Calculated properties

HSE06 run on MgIn6WO12 [P-1] finished: sizes of the largest moments within atomic spheres (W) = 0.92 μB
HSE06 run on Fe10O11F9 [P1] finished: sizes of the largest moments within atomic spheres (Fe) = 3.94 μB, sizes of the largest moments within atomic spheres (O) = 0.12 μB
HSE06 run on ordered Ba0.5Sr0.5CoO3 [P-6m2] finished: sizes of the largest moments within atomic spheres (Co) = 0.98 μB
HSE06 run on Na2PdF5 [C2/m] finished: sizes of the largest moments within atomic spheres (Pd) = 0.56 μB
HSE06 run on MgZnNiTi3O9 [P3] finished: sizes of the largest moments within atomic spheres (Ni) = 1.71 μB
HSE06 run on Sr2DyMoO6 [P21/c] (remark: 4f moments left out) finished: sizes of the largest moments within atomic spheres (Mo) = 0.52 μB
HSE06 run on Ba8FeNb6O24 [C2/m] finished: sizes of the largest moments within atomic spheres (Fe) = 3.52 μB
HSE06 run on MgCrO3 [P-1] finished: sizes of the largest moments within atomic spheres (Cr) = 1.67 μB
HSE06 run on Sr10Cu5W4MoO30 [I4/m] finished: sizes of the largest moments within atomic spheres (Cu) = 0.77 μB
HSE06 run on Eu2GdUO6 [Fm-3m] finished: sizes of the largest moments within atomic spheres (Eu) = 6.94 μB, sizes of the largest moments within atomic spheres (Gd) = 6.83 μB, sizes of the largest moments within atomic spheres (U) = 0.86 μB
HSE06 run on FrTiCl3 [C2/m] finished: sizes of the largest moments within atomic spheres (Ti) = 1.60 μB
HSE06 run on AuSb2O6 [P42/mnm] finished: sizes of the largest moments within atomic spheres (Au) = 0.54 μB
HSE06 run on PbVF5 [I4/m] finished: sizes of the largest moments within atomic spheres (V) = 1.52 μB
HSE06 run on Sm3Ti3O8Se2 [P21/m] (remark: 4f moments left out) finished: sizes of the largest moments within atomic spheres (Ti) = 0.64 μB
HSE06 run on InTi4Te8 [R3m] finished: sizes of the largest moments within atomic spheres (Ti) = 0.87 μB
HSE06 run on K2VCl4 [I4/mmm] finished: sizes of the largest moments within atomic spheres (V) = 2.47 μB
HSE06 run on Ca15NiIr4O24 [C2] finished: sizes of the largest moments within atomic spheres (Ni) = 1.69 μB, sizes of the largest moments within atomic spheres (Ir) = 0.50 μB
HSE06 run on C8H23Cl2N3V [Cc] finished: sizes of the largest moments within atomic spheres (V) = 0.79 μB, sizes of the largest moments within atomic spheres (N) = 0.14 μB
HSE06 run on MgCr2O6 [C2/m] finished: sizes of the largest moments within atomic spheres (Cr) = 0.82 μB, sizes of the largest moments within atomic spheres (O) = 0.12 μB
HSE06 run on Li2Fe3VO8 [R-3m] finished: sizes of the largest moments within atomic spheres (Fe) = 3.99 μB, sizes of the largest moments within atomic spheres (O) = 0.19 μB
HSE06 run on K2NbBr2Cl4 [C2/m] finished: sizes of the largest moments within atomic spheres (Nb) = 0.64 μB
HSE06 run on HgGaF6 [P-1] finished: sizes of the largest moments within atomic spheres (Hg) = 0.37 μB, sizes of the largest moments within atomic spheres (F) = 0.16 μB
HSE06 run on C12H8CuN4O2 [P-1] finished: sizes of the largest moments within atomic spheres (Cu) = 0.72 μB
HSE06 run on KNpVCl6 [P-31c] finished: sizes of the largest moments within atomic spheres (Np) = 3.70 μB, sizes of the largest moments within atomic spheres (V) = 2.50 μB